Calculated properties

Task: estimate the r²SCAN with HSE06 band edges result for N on S's site in Ga3Al2P3S3 (Pmm2) (site 2h at 0.5 0.34 0.73) (remark: further charges may be stable).
Answer: unpaired-electron count n_unp at a net charge of 0 1 and unpaired-electron count n_unp at a net charge of -1 0.00

Task: estimate the r²SCAN with HSE06 band edges result for Li on Sr's site in Sr3P6O6N8 (P-3) (site 2d at 1/3 2/3 0.12) (remark: further charges may be stable).
Answer: unpaired-electron count n_unp at a net charge of 0 1 and unpaired-electron count n_unp at a net charge of -1 0.00

Task: estimate the r²SCAN with HSE06 band edges result for Mg vacancy in Mg2GeSiN4 (Pmn21).
Answer: unpaired-electron count n_unp at a net charge of +4 0.00, unpaired-electron count n_unp at a net charge of +2 0.00, unpaired-electron count n_unp at a net charge of 0 0.00, unpaired-electron count n_unp at a net charge of -1 1 and unpaired-electron count n_unp at a net charge of -2 0.00

Task: estimate the r²SCAN+rVV10 with HSE06 band edges result for a nitrogen atom occupying an oxygen lattice site in Rb5LiO2Te (P4/mmm).
Answer: unpaired-electron count n_unp at a net charge of +1 2 and unpaired-electron count n_unp at a net charge of 0 1